DFT results

Within DFT (r2SCAN), Mg2Rh (#63) is found to have a unit cell volume of 195.5 Å³, a number of atoms in the cell of 12 and a volume per atom of 16.29 Å³.
LaCo2B2 (I4/mmm) was studied in DFT-PBEsol, where its unit cell volume (10 atoms) equals 128.0 Å³.